{"compound": "rhombohedral Al6Si5", "space_group": "R-3c", "system": "-1% uniaxial strain along [0001]", "method": "HSE06 hybrid DFT", "mean ε_trans [%]": 0.232}
{"compound": "trigonal V5S4Se6", "space_group": "P3m1", "system": "-2.4% uniaxial strain along [1-100]", "method": "r2SCAN+D3(BJ)", "mean ε_trans [%]": 0.543}
{"compound": "tetragonal Mg4SSe2Te", "space_group": "P-4m2", "system": "+0.8% uniaxial strain along [110]", "method": "r2SCAN meta-GGA", "mean ε_trans [%]": -0.318}
{"compound": "tetragonal B3N2As", "space_group": "I-4m2", "system": "+1.5% uniaxial strain along [110]", "method": "r2SCAN meta-GGA", "mean ε_trans [%]": -0.264}
{"compound": "stannite copper cadmium tin sulphide", "system": "+1% uniaxial strain along [110]", "method": "HSE06 hybrid DFT", "mean ε_trans [%]": -0.320}
{"compound": "gamma-titanium monoaluminide", "system": "+2.25% uniaxial strain along [110]", "method": "r2SCAN meta-GGA", "mean ε_trans [%]": -0.657}